ZrVSn in P4/nmm by HSE06 hybrid DFT -> softest optical mode frequency at q = 0 (negative if unstable) 83.20 cm-1